CaGdO$_{2}$ (R$\bar{3}$m, #166) | r²SCAN | electric field gradient (EFG) V$_{zz}$ at calcium nuclei: -0.19 ×10²¹ V/m² | electric field gradient asymmetry η at the calcium nucleus: 0.12 | magnitude of C$_{Q}$(Ca): 0.184 MHz | highest Ca NQR frequency: 0.039 MHz | electric field gradient (EFG) V$_{zz}$ at gadolinium nuclei: -3.45 ×10²¹ V/m² | electric field gradient asymmetry η at the gadolinium nucleus: 0.30
Li$_{2}$CeUF$_{8}$ (I$\bar{4}$, #82) | r²SCAN+U shifted to the HSE06 gap | calculated absorption onset energy minus bandgap: 0.00 eV | direct absorption edge (α = 10 μm⁻¹): 2.65 eV | direct-transition absorption coefficient α(589 nm): 0.00 per μm | ideal solar cell efficiency η (thickness L = 0.5 μm, direct absorption): 4.7 %
NbAuLi (Cmme, #67), under 3 GPa | r²SCAN | unit cell dimension a: 3.997 Å | lattice parameter b: 3.985 Å | lattice parameter c: 12.09 Å | crystallographic density D$_{x}$: 10.24 g/cm3 | mean NN distance: 2.697 Å | shortest Nb–X distance (X in the first shell): 2.822 Å
Y$_{2}$ScAlN (P4/mmm, #123) | r²SCAN (remark: metallic, and in good metals electrons carry most of the heat) | K/μ: 1.33 | longitudinal acoustic velocity: 6.76 km s⁻¹ | transverse acoustic velocity: 4.15 km s⁻¹ | average sound velocity: 4.58 km s⁻¹ | Θ$_{D}$: 501 K | κ$_{L}$,min: 1.1 W/(m K)
ScIn$_{4}$Cl$_{7}$ (C2/m, #12) | HSE | calculated minimum direct energy gap: 2.50 eV | bandgap calculated with spin–orbit coupling (SOC): 2.50 eV
IrCuCdH$_{6}$ (C2, #5) | r²SCAN | ⟨V$_{Bader}$⟩(Ir): 18.0 Å^3 | ⟨V$_{Bader}$⟩(Cu): 13.2 Å^3 | ⟨V$_{Bader}$⟩(Cd): 20.6 Å^3 | ⟨V$_{Bader}$⟩(H): 6.5 Å^3
Cs$_{2}$KPu$_{3}$O$_{12}$ (R$\bar{3}$m, #166) | HSE | calculated minimum direct energy gap: 2.54 eV
Ru2CuAl (I4/mmm), on the lattice of Pt2CuAl | GGA-PBEsol | lowest q = 0 optical phonon frequency ν$_{opt}$ (minus sign if imaginary): 111.4 cm^-1